{"compound": "LiLuF4", "space_group": "I41/a", "method": "RPBE", "conventional cell volume (Z = 4) [Å³]": 301.0}